1. SrZn2 (P63/mmc): r²SCAN energy width ΔE of the hyperbolic window 0.00 eV, mean interband ε″ (800–2500 nm) 39
2. Y2Ga9Sn (P4/mmm, #123): r²SCAN energy width ΔE of the hyperbolic window 0.00 eV, mean interband ε″ (800–2500 nm) 91